Calculated properties

Calculations on monoclinic Bi3 La1 S6 (#11) with r2SCAN yield a unit cell volume of 504.6 Å³ and a number of atoms in the cell of 20.

Calculations on MgAs2Cl2 (R-3m) with HSE06+D3 yield a unit cell volume (hexagonal axes) of 342.4 Å³, a number of formula units Z of 3 and a volume per atom of 22.83 Å³.

With r²SCAN+rVV10, we obtain for tetragonal Mn1 Ni1 Rh1 Ta1 (#119) (remark: not the ground state) a unit cell volume of 109.9 Å³ and a number of formula units Z of 2.

With HSE06, we obtain for hexagonal Cl5 I1 Rb6 (#189) a unit cell volume (12 atoms) of 471.7 Å³.

Calculations on monoclinic Mo2 Nb1 S2 Se4 (#8) with r²SCAN+D3(BJ) yield a unit cell volume of 359.9 Å³ and a number of atoms in the cell of 18.

With r²SCAN+rVV10, we obtain for wurtz-stannite Cu$_{2}$CdSiS$_{4}$ a unit cell volume (16 atoms) of 302.1 Å³ and a volume per atom of 18.88 Å³.

With PBE+U, we obtain for orthorhombic O3 S5 Ti3 Zr1 (#38) a unit cell volume (Z = 2) of 435.0 Å³ and a volume per atom of 18.13 Å³.

With CHGNet 0.3.0+D3(BJ) (machine-learned potential), we obtain for monoclinic Ca1 F6 Ni2 (#12) a unit cell volume of 230.7 Å³ and a number of atoms in the cell of 18.